## HfS₃ in P2₁/m
HSE06+D3(BJ) results
volume of the unit cell: 154.2 Å³
number of formula units Z: 2

## InAlPAs in Pmm2
PET-OMat-S (machine-learned potential) results
unit cell volume: 99.29 Å³
number of atoms in the cell: 4
volume per atom: 24.82 Å³

## ZrLi in P4/nmm
PBE results
cell volume V (Z = 2): 86.84 Å³

## β-SrSi2 in I41/amd
r2SCAN results
unit cell volume: 272.4 Å³
number of atoms in the cell: 12

## ScZrTc2 in Fm-3m
r2SCAN results
cell volume V: 275.4 Å³
number of formula units Z: 4

## NaSbSe₂ in C2/c
r2SCAN+rVV10 results
cell volume (Z = 4): 422.7 Å³

## Ti₄C₂N in P2/c
r2SCAN results
unit cell volume (Z = 2): 158.5 Å³
volume per atom: 11.32 Å³

## SnZrS₂Se₂ in P2/m
rev-vdW-DF2 results
volume of the conventional unit cell (6 atoms): 148.6 Å³
volume per atom: 24.76 Å³